formula	space group	theory	result	experiment
Cl1 N1 Tl1	Immm	r2SCAN+rVV10	intralayer electron effective mass 1.3 m₀; electron DOS mass m_de 3.2 m₀; effective conduction band density of states (300 K) 1.5e+20 per cm³; spacing of the two lowest CBs 0.16 eV; m_h 1.1 m₀; hole mass m_h along the layers 0.77 m₀	-
Pb2ThF8	C2/m	r2SCAN+rVV10	intralayer electron effective mass 0.83 m₀; electron DOS mass m_de 1.5 m₀; effective conduction band density of states (300 K) 4.8e+19 per cm³; spacing of the two lowest CBs 0.37 eV; m_h 4.6 m₀; hole mass m_h along the layers 4.3 m₀	-
Ac1 H2 N1 O5	P21	r2SCAN+rVV10	intralayer electron effective mass 5.7 m₀; electron DOS mass m_de 16 m₀; effective conduction band density of states (300 K) 1.6e+21 per cm³; spacing of the two lowest CBs 0.00 eV; m_h 3.5 m₀; hole mass m_h along the layers 2.3 m₀	-
C26H30Co2N16O6	P-1	r2SCAN+rVV10	intralayer electron effective mass 14 m₀; electron DOS mass m_de 11 m₀; effective conduction band density of states (300 K) 8.8e+20 per cm³; energy of the next same-spin conduction band above the lowest conduction band 0.15 eV; E_CBM(opposite spin) − E_CBM 0.00 eV; m_h 19 m₀	-
thallium bromide TlBr	Cmcm	r2SCAN+rVV10	intralayer electron effective mass 0.29 m₀; electron DOS mass m_de 0.61 m₀; effective conduction band density of states (300 K) 1.2e+19 per cm³; spacing of the two lowest CBs 0.46 eV; m_h 0.50 m₀; hole mass m_h along the layers 0.42 m₀	TlBr (cubic, Pm-3m): hole mass 0.7 m_e (polaron)
Br2 I1 Sc1	C2/m	r2SCAN+rVV10	intralayer electron effective mass 1.7 m₀; electron DOS mass m_de 1.9 m₀; effective conduction band density of states (300 K) 6.6e+19 per cm³; spacing of the two lowest CBs 0.04 eV; m_h 1.4 m₀; hole mass m_h along the layers 1.4 m₀	-
tin vanadium iodide Sn2VI6	C2/m	r2SCAN+U+rVV10	intralayer electron effective mass 0.88 m₀; electron DOS mass m_de 1.1 m₀; effective conduction band density of states (300 K) 2.7e+19 per cm³; energy of the next same-spin conduction band above the lowest conduction band 0.08 eV; E_CBM(opposite spin) − E_CBM 0.02 eV; m_h 0.94 m₀	-
O4 Se1 Te1	Pmmn	r2SCAN+rVV10	intralayer electron effective mass 1.9 m₀; electron DOS mass m_de 2.1 m₀; effective conduction band density of states (300 K) 7.5e+19 per cm³; spacing of the two lowest CBs 0.14 eV; m_h 1.1 m₀; hole mass m_h along the layers 1.3 m₀	-
H2 Na1 O2 P1	C2/m	r2SCAN+rVV10	intralayer electron effective mass 1.1 m₀; electron DOS mass m_de 1.9 m₀; effective conduction band density of states (300 K) 6.3e+19 per cm³; spacing of the two lowest CBs 0.51 eV; m_h 7.0 m₀; hole mass m_h along the layers 8.2 m₀	-
magnesium vanadium bromide Mg2VBr6	C2/m	r2SCAN+U+rVV10	intralayer electron effective mass 3.4 m₀; electron DOS mass m_de 10 m₀; effective conduction band density of states (300 K) 8.5e+20 per cm³; energy of the next same-spin conduction band above the lowest conduction band 0.01 eV; m_h 13 m₀; hole mass m_h along the layers 9.2 m₀	-
C12H8MnN8	P21	r2SCAN+rVV10	intralayer electron effective mass 21 m₀; electron DOS mass m_de 15 m₀; effective conduction band density of states (300 K) 1.4e+21 per cm³; energy of the next same-spin conduction band above the lowest conduction band 0.01 eV; density of states effective mass of holes 22 m₀; hole effective density of states (Nv) at 300 K 2.6e+21 per cm³	-
Au2 F11 H1 Mg1	P21/c	r2SCAN+rVV10	intralayer electron effective mass 7.8 m₀; electron DOS mass m_de 9.1 m₀; effective conduction band density of states (300 K) 6.9e+20 per cm³; spacing of the two lowest CBs 0.00 eV; m_h 11 m₀; hole mass m_h along the layers 23 m₀	-
NH4MnPO4·H2O	Pmn21	r2SCAN+U+rVV10	intralayer electron effective mass 0.48 m₀; electron DOS mass m_de 0.47 m₀; effective conduction band density of states (300 K) 8.2e+18 per cm³; energy of the next same-spin conduction band above the lowest conduction band 1.27 eV; m_h 8.0 m₀; hole mass m_h along the layers 5.4 m₀	-
S3 Si1 Sn1	P21/c	r2SCAN+rVV10	intralayer electron effective mass 0.73 m₀; electron DOS mass m_de 1.1 m₀; effective conduction band density of states (300 K) 2.8e+19 per cm³; spacing of the two lowest CBs 0.50 eV; m_h 1.1 m₀; hole mass m_h along the layers 0.82 m₀	-
At4 Li1 Sb1	C2/m	r2SCAN+rVV10	intralayer electron effective mass 0.19 m₀; electron DOS mass m_de 0.24 m₀; effective conduction band density of states (300 K) 3e+18 per cm³; spacing of the two lowest CBs 0.64 eV; m_h 0.75 m₀; hole mass m_h along the layers 0.69 m₀	-
Br1 Cr1 I2	C2/m	r2SCAN+U+rVV10	intralayer electron effective mass 3.0 m₀; electron DOS mass m_de 2.0 m₀; effective conduction band density of states (300 K) 7.3e+19 per cm³; energy of the next same-spin conduction band above the lowest conduction band 0.00 eV; E_CBM(opposite spin) − E_CBM 1.52 eV; m_h 1.1 m₀	-
H2 P1 Se2 Tl1	C2/m	r2SCAN+rVV10	intralayer electron effective mass 0.42 m₀; electron DOS mass m_de 0.65 m₀; effective conduction band density of states (300 K) 1.3e+19 per cm³; spacing of the two lowest CBs 0.55 eV; m_h 1.2 m₀; hole mass m_h along the layers 1.1 m₀	-
C14H12FeN2O6	C2/c	r2SCAN+rVV10	intralayer electron effective mass 6.4 m₀; electron DOS mass m_de 6.6 m₀; effective conduction band density of states (300 K) 4.3e+20 per cm³; energy of the next same-spin conduction band above the lowest conduction band 0.00 eV; density of states effective mass of holes 17 m₀; hole effective density of states (Nv) at 300 K 1.8e+21 per cm³	-
mercury plutonium iodide HgPuI3	P-1	r2SCAN+rVV10	intralayer electron effective mass 16 m₀; electron DOS mass m_de 12 m₀; effective conduction band density of states (300 K) 1e+21 per cm³; energy of the next same-spin conduction band above the lowest conduction band 0.03 eV; m_h 2.9 m₀; hole mass m_h along the layers 3.3 m₀	-
CoCrCl6	C2	r2SCAN+U+rVV10	intralayer electron effective mass 7.8 m₀; electron DOS mass m_de 5.1 m₀; effective conduction band density of states (300 K) 2.9e+20 per cm³; energy of the next same-spin conduction band above the lowest conduction band 0.04 eV; E_CBM(opposite spin) − E_CBM 0.11 eV; m_h 5.7 m₀	-
silver lead bromide AgPb5Br12	C2/m	r2SCAN+rVV10	intralayer electron effective mass 18 m₀; electron DOS mass m_de 8.3 m₀; effective conduction band density of states (300 K) 6e+20 per cm³; energy of the next same-spin conduction band above the lowest conduction band 2.34 eV; m_h 11 m₀; hole mass m_h along the layers 8.6 m₀	-
B2 Ca1 Se6	Cmce	r2SCAN+rVV10	intralayer electron effective mass 1.4 m₀; electron DOS mass m_de 1.6 m₀; effective conduction band density of states (300 K) 4.9e+19 per cm³; spacing of the two lowest CBs 0.03 eV; m_h 0.54 m₀; hole mass m_h along the layers 0.58 m₀	-
manganese gallium chloride MnGa2Cl8	Pc	r2SCAN+U+rVV10	intralayer electron effective mass 1.1 m₀; electron DOS mass m_de 1.2 m₀; effective conduction band density of states (300 K) 3.4e+19 per cm³; energy of the next same-spin conduction band above the lowest conduction band 0.00 eV; E_CBM(opposite spin) − E_CBM 0.00 eV; m_h 15 m₀	-
Br6 Cd1 Ge2	C2/m	r2SCAN+rVV10	intralayer electron effective mass 0.35 m₀; electron DOS mass m_de 0.63 m₀; effective conduction band density of states (300 K) 1.3e+19 per cm³; spacing of the two lowest CBs 0.21 eV; m_h 1.5 m₀; hole mass m_h along the layers 1.6 m₀	-